{"formula": "(0 1 0) Co2(SeO3)F2 surface", "sg": "Pnma, orthorhombic", "case": "F termination above Co", "xc": "r²SCAN+U", "surface energy [J/m2]": 0.79}